Computed values

Q: What does r²SCAN+rVV10 give for cubic ScRhSe (F-43m, No. 216)?
A: The crystallographic density Dx is 6.88 g/cm³, the energy relative to competing phases is 216 meV/atom, the cohesive energy per atom is 5.41 eV/atom and the N(EF) is 0.01 per eV per atom.

Task: estimate the r2SCAN result for trigonal CrAlSi (P3212, No. 153).
Answer: crystallographic density Dx 4.66 g/cm³, energy relative to competing phases 67 meV/atom, cohesive energy per atom 4.09 eV/atom and N(EF) 0.29 per eV per atom